DFT results

r2SCAN+U+rVV10 shifted to the HSE06 gap run on RbCuCoCl4 (space group P21/m) finished: direct absorption edge (α = 1 μm⁻¹) = 3.48 eV, theoretical excess of the optical onset over the energy gap = 0.17 eV, direct absorption edge (α = 10 μm⁻¹) = 3.56 eV, absorption coefficient at 589 nm from direct transitions = 0.00 per μm, ideal solar conversion efficiency of a 0.5 micron thick PV cell without phonon-assisted absorption = 1.6 %
r2SCAN shifted to the HSE06 gap+SOC run on LiInI4 (space group P21/c) finished: direct absorption edge (α = 1 μm⁻¹) = 2.93 eV, theoretical excess of the optical onset over the energy gap = 0.02 eV, direct absorption edge (α = 10 μm⁻¹) = 3.48 eV, absorption coefficient at 589 nm from direct transitions = 0.00 per μm, ideal solar conversion efficiency of a 0.5 micron thick PV cell without phonon-assisted absorption = 5.3 %
r2SCAN+rVV10 shifted to the HSE06 gap run on CsNaHfS3 (space group Cmcm) finished: direct absorption edge (α = 1 μm⁻¹) = 3.28 eV, theoretical excess of the optical onset over the energy gap = 0.35 eV, direct absorption edge (α = 10 μm⁻¹) = 3.39 eV, absorption coefficient at 589 nm from direct transitions = 0.00 per μm, ideal solar conversion efficiency of a 0.5 micron thick PV cell without phonon-assisted absorption = 2.8 %
r2SCAN shifted to the HSE06 gap run on monoclinic aluminium phosphate (space group C2) finished: direct absorption edge (α = 1 μm⁻¹) = 8.97 eV, theoretical excess of the optical onset over the energy gap = 1.54 eV, direct absorption edge (α = 10 μm⁻¹) = 9.53 eV, absorption coefficient at 589 nm from direct transitions = 0.00 per μm, ideal solar conversion efficiency of a 0.5 micron thick PV cell without phonon-assisted absorption = 0.0 %
r2SCAN+rVV10 shifted to the HSE06 gap run on triclinic C19H18O3 (space group P-1) finished: direct absorption edge (α = 1 μm⁻¹) = 4.06 eV, theoretical excess of the optical onset over the energy gap = 0.03 eV, direct absorption edge (α = 10 μm⁻¹) = 4.07 eV, absorption coefficient at 589 nm from direct transitions = 0.00 per μm, ideal solar conversion efficiency of a 0.5 micron thick PV cell without phonon-assisted absorption = 0.0 %
r2SCAN+rVV10 shifted to the HSE06 gap run on triclinic C9H6DyN3O7 (space group P-1) (remark: 4f levels left out) finished: direct absorption edge (α = 1 μm⁻¹) = 3.26 eV, theoretical excess of the optical onset over the energy gap = 0.02 eV, direct absorption edge (α = 10 μm⁻¹) = 3.39 eV, absorption coefficient at 589 nm from direct transitions = 0.00 per μm, ideal solar conversion efficiency of a 0.5 micron thick PV cell without phonon-assisted absorption = 2.5 %
r2SCAN+rVV10 shifted to the HSE06 gap run on KNa3Br4 (space group Cmmm) finished: direct absorption edge (α = 1 μm⁻¹) = 5.41 eV, theoretical excess of the optical onset over the energy gap = 0.02 eV, direct absorption edge (α = 10 μm⁻¹) = 6.18 eV, absorption coefficient at 589 nm from direct transitions = 0.00 per μm, ideal solar conversion efficiency of a 0.5 micron thick PV cell without phonon-assisted absorption = 0.0 %
r2SCAN+U shifted to the HSE06 gap run on monoclinic Cs2Mn(SO4)2·6H2O (space group P2_1/c) finished: direct absorption edge (α = 1 μm⁻¹) = 7.30 eV, theoretical excess of the optical onset over the energy gap = 1.88 eV, direct absorption edge (α = 10 μm⁻¹) = 8.73 eV, absorption coefficient at 589 nm from direct transitions = 0.00 per μm, ideal solar conversion efficiency of a 0.5 micron thick PV cell without phonon-assisted absorption = 0.0 %
r2SCAN+rVV10 shifted to the HSE06 gap run on monoclinic CaHI2 (space group C2/m) finished: direct absorption edge (α = 1 μm⁻¹) = 5.46 eV, theoretical excess of the optical onset over the energy gap = 0.47 eV, direct absorption edge (α = 10 μm⁻¹) = 5.61 eV, absorption coefficient at 589 nm from direct transitions = 0.00 per μm, ideal solar conversion efficiency of a 0.5 micron thick PV cell without phonon-assisted absorption = 0.0 %
r2SCAN+rVV10 shifted to the HSE06 gap run on C12H13ClN2O4 (space group P21) finished: direct absorption edge (α = 1 μm⁻¹) = 4.01 eV, theoretical excess of the optical onset over the energy gap = 0.15 eV, direct absorption edge (α = 10 μm⁻¹) = 4.09 eV, absorption coefficient at 589 nm from direct transitions = 0.00 per μm, ideal solar conversion efficiency of a 0.5 micron thick PV cell without phonon-assisted absorption = 0.0 %
r2SCAN shifted to the HSE06 gap run on KReO4 (space group I41/a) finished: direct absorption edge (α = 1 μm⁻¹) = 5.84 eV, theoretical excess of the optical onset over the energy gap = 0.16 eV, direct absorption edge (α = 10 μm⁻¹) = 5.91 eV, absorption coefficient at 589 nm from direct transitions = 0.00 per μm, ideal solar conversion efficiency of a 0.5 micron thick PV cell without phonon-assisted absorption = 0.0 %
r2SCAN+rVV10 shifted to the HSE06 gap run on monoclinic C4H21NO6 (space group P2_1/m) finished: direct absorption edge (α = 1 μm⁻¹) = 6.42 eV, theoretical excess of the optical onset over the energy gap = 0.29 eV, direct absorption edge (α = 10 μm⁻¹) = 8.27 eV, absorption coefficient at 589 nm from direct transitions = 0.00 per μm, ideal solar conversion efficiency of a 0.5 micron thick PV cell without phonon-assisted absorption = 0.0 %
r2SCAN+U shifted to the HSE06 gap run on NaMg2TiF8 (space group Cmmm) finished: direct absorption edge (α = 1 μm⁻¹) = 7.28 eV, theoretical excess of the optical onset over the energy gap = 3.93 eV, direct absorption edge (α = 10 μm⁻¹) = 7.99 eV, absorption coefficient at 589 nm from direct transitions = 0.00 per μm, ideal solar conversion efficiency of a 0.5 micron thick PV cell without phonon-assisted absorption = 0.0 %
r2SCAN+rVV10 shifted to the HSE06 gap run on monoclinic C12H7LaN2O7 (space group Cc) finished: direct absorption edge (α = 1 μm⁻¹) = 3.07 eV, theoretical excess of the optical onset over the energy gap = 0.00 eV, direct absorption edge (α = 10 μm⁻¹) = 3.08 eV, absorption coefficient at 589 nm from direct transitions = 0.00 per μm, ideal solar conversion efficiency of a 0.5 micron thick PV cell without phonon-assisted absorption = 3.8 %